First-principles data

At the r2SCAN+rVV10 level, Rb2Tm2PuS6 [C2/m, monoclinic] shows a mean electron effective mass of 40.00 m_e.
According to r2SCAN+U+rVV10, LiTlMnCl6 [P312, trigonal] has a mean electron effective mass of 0.44 m_e.
According to SCAN, SiZr2TiO8 [Cmm2] (remark: doubtful) has a mean electron effective mass of 1.87 m_e.
According to r2SCAN+rVV10, C6H7IN2S [P-1, triclinic] has a mean electron effective mass of 2.90 m_e.
According to r2SCAN meta-GGA, RbMnScS3 [Cmcm, orthorhombic] has a mean electron effective mass of 1.70 m_e.
At the HSE06 hybrid DFT level, ordered LiHgTe0.5Se0.5 [C2/m, monoclinic] shows a mean electron effective mass of 0.23 m_e.
At the DFT (PBEsol) level, Ga2Al4Sb3As3 [Pmm2, orthorhombic] shows a mean electron effective mass of 0.15 m_e.
At the r2SCAN meta-GGA level, Gd6IrO12 [R-3, rhombohedral] shows a mean electron effective mass of 27.00 m_e.